{"compound": "PrAsS", "space_group": "Pnma", "method": "HSE06", "relaxation-time-normalized electrical conductivity of the undoped crystal at 300 K [×10¹⁸ per Ω m s]": 2.0, "relaxation-time-normalized electrical conductivity of the undoped crystal at 600 K [×10¹⁸ per Ω m s]": 6.6, "relaxation-time-normalized electrical conductivity of the undoped crystal at 900 K [×10¹⁸ per Ω m s]": 11}
{"compound": "silver cadmium indium selenide AgCd2InSe4", "space_group": "I-42m", "method": "HSE06 + spin-orbit coupling", "relaxation-time-normalized electrical conductivity of the undoped crystal at 600 K [×10¹⁸ per Ω m s]": 5.7e-05, "relaxation-time-normalized electrical conductivity of the undoped crystal at 900 K [×10¹⁸ per Ω m s]": 0.0044}